r2SCAN meta-GGA predicts that C₂O₆RbSc in R-3 has a volume of the conventional unit cell (hexagonal axes) of 407.0 Å³ and a number of atoms in the cell of 30.
r2SCAN meta-GGA gives Hf₄N₄Nb in I4/m a volume of the conventional unit cell (18 atoms) of 226.2 Å³.
r2SCAN meta-GGA predicts that Mo₃Si₅Zn in P6₁22 has a volume of the conventional unit cell of 732.2 Å³ and a number of atoms in the cell of 54.
r²SCAN+rVV10 predicts that RuNb2O7 in Pnna has a volume of the conventional unit cell (40 atoms) of 460.0 Å³.
r²SCAN+rVV10 gives PS₂ScSe₂ in P-1 a volume of the conventional unit cell (12 atoms) of 287.5 Å³.
r2SCAN meta-GGA gives Y3Ru2Ag in P4/mmm a volume of the conventional unit cell of 126.2 Å³ and a number of atoms in the cell of 6.
CHGNet 0.3.0 (machine-learned potential) gives Mn₈SiZr₃ in P3m1 a volume of the conventional unit cell (Z = 1) of 164.2 Å³.
r2SCAN meta-GGA gives AlGaMg₂ in P2₁/m a volume of the conventional unit cell of 163.1 Å³ and a number of formula units Z of 2.
r²SCAN+U predicts that Fe₇O₈ in P-1 has a volume of the conventional unit cell (30 atoms) of 316.8 Å³.
Stillinger-Weber (force field) predicts that 8H-ZnS in P63mc has a volume of the conventional unit cell (Z = 8) of 316.0 Å³ and a volume per atom of 19.75 Å³.
MEAM (force field) predicts that MoPt₃ in Pm-3m has a volume of the conventional unit cell of 59.36 Å³, a number of formula units Z of 1 and a volume per atom of 14.84 Å³.
PBE+D3(BJ) predicts that GaInSSe in P3m1 has a volume of the conventional unit cell of 202.6 Å³ and a number of atoms in the cell of 8.
SevenNet-0 (machine-learned potential) predicts that Fe₄S₃Se₃ in R32 has a volume of the conventional unit cell (hexagonal axes) of 462.9 Å³ and a number of formula units Z of 3.
Buckingham (force field) predicts that anatase (titania) has a volume of the conventional unit cell of 136.0 Å³, a number of atoms in the cell of 12 and a volume per atom of 11.34 Å³.
GGA-PBE gives D019 Ni₃Zr a volume of the conventional unit cell of 105.5 Å³, a number of formula units Z of 2 and a volume per atom of 13.19 Å³.
DFT-LDA predicts that Ag₃Co₃Ni₂ in Cmmm has a volume of the conventional unit cell of 197.3 Å³ and a number of formula units Z of 2.